According to DFT-HSE06, an In dopant on a Hf site in melt-quenched amorphous Al$_{25}$Hf$_{12.5}$O$_{62.5}$ (mean across sites) (remark: this method failed its lab check; a learned potential made the glass) has a defect U_eff, charge state -2 of -1.07 eV.